Simulation summary

## BaLaNb2O3N3 in R3, #146, (01-15) facet
r2SCAN results
surface energy: 1.24 J/m²

## fcc platinum, (100) facet
r2SCAN results
surface energy: 2.09 J/m²
experimental value: Pt (Fm-3m): mean surface energy 2.28 J/m² (polycrystal)

## Ti2SnN in P63/mmc, #194, (11-20) facet, 4.7 Å film
r2SCAN results
surface energy: 1.63 J/m²

## Ba3ZrSn2O9 in P-3m1, #164, (10-10) facet, terminated by half a plane of O, with BaSnO, 2 O and BaZrO beneath
r2SCAN results
surface energy: 1.37 J/m²

## Zr2Fe2GeSi in Pmma, (011) surface
r2SCAN results
surface energy: 2.04 J/m²

## MgCdS2 in P-4m2, #115, (001) facet
r2SCAN results
surface energy: 0.69 J/m²

## Y2B5 in P21/c, #14, (001) facet, terminated by half a plane of Y, with B, Y, B, B, 2 B, 2 B, B, B, Y, B and 2 Y beneath
r2SCAN results
surface energy: 2.22 J/m²

## MnIr4 in I4/m, #87, (001) facet, 5.7 Å film
PET-OMat-S (machine-learned potential) results
remark: not the ground state
surface energy: 2.88 J/m²